{"compound": "CaF2-type PtAl₂", "method": "DFT-PBEsol", "unit cell volume [Å³]": 204.8, "number of atoms in the cell": 12}
{"compound": "Hf₂TiRuN₄", "space_group": "P2/m, No. 10", "method": "DFT-PBEsol", "unit cell volume (8 atoms) [Å³]": 83.68, "volume per atom [Å³]": 10.46}
{"compound": "SrCaNb2O6", "space_group": "Fm-3m", "method": "DFT-PBEsol", "unit cell volume [Å³]": 511.8, "number of formula units Z": 4}
{"compound": "HfTi6In", "space_group": "Amm2", "method": "DFT-r2SCAN", "unit cell volume [Å³]": 296.3, "number of atoms in the cell": 16}